HSE06 gives NaLi3MnN3 (R-3) a computed spin-resolved band gap (one channel) of 3.71 eV. HSE06 predicts that tetragonal Ag5CuCl8 (I-4, tetragonal) has a computed spin-resolved band gap (one channel) of 3.42 eV. HSE06 gives cubic FrMn2F6 (Fd-3m, cubic) a computed spin-resolved band gap (one channel) of 8.86 eV. HSE06 gives MgPtSbO6 (P-31c) a computed spin-resolved band gap (one channel) of 4.37 eV. HSE06 predicts that cubic Ba2IrO6 (Fm-3m, cubic) has a computed spin-resolved band gap (one channel) of 1.37 eV. HSE06 gives MnScSe3 (R-3) a computed spin-resolved band gap (one channel) of 2.14 eV. HSE06 predicts that cubic Ba2InHfO6 (Fm-3m, cubic) has a computed spin-resolved band gap (one channel) of 6.52 eV.